Computed values

Q: What does r2SCAN give for GeIrSe (space group P2₁) (T = 300 K)?
A: The 50% thermal conductivity accumulation frequency at 100 nm grain size is 83 cm^-1 and the 90% thermal conductivity accumulation frequency at 100 nm grain size is 141 cm^-1.

Task: estimate the r2SCAN result for ThCN (space group C2/m).
Answer: hole mass along the a-axis 0.66 m_e and m*_h,b 0.68 m_e

Q: What does r2SCAN give for LaAu₄ZnIn (space group I4̄m2) (in the SrAu₄ZnIn lattice)?
A: The average DOS within approximately ±0.2 eV of the Fermi level is 0.358 states/eV per atom.

Q: What does r²SCAN+rVV10 with HSE06 band edges give for a cubic La₂Zr₂O₇(110)/orthorhombic Sb₂S₃(100) stack?
A: The VBO (La₂Zr₂O₇ − Sb₂S₃) is -1.83 eV and the CBO (La₂Zr₂O₇ − Sb₂S₃) is 1.93 eV.